Simulation summary

1. Sn₂Pd₉Ba₃ (space group Immm): r²SCAN principal component of the electric field gradient at the tin site 12.6 ×10²¹ V/m², tin electric field gradient (EFG) asymmetry parameter 0.68
2. Ga₆TcGd₂ (space group Fm3̄m): r²SCAN magnetic polarization J 0.097 T, Fermi-level spin polarization 19 %
3. PbNi (0 0 1) (space group P4/nmm): r²SCAN work function 4.25 eV
4. Au₂V₃ (space group I4/mmm): r²SCAN wavelength of the reflectance dip 660 nm, reflectance at the dip 57 %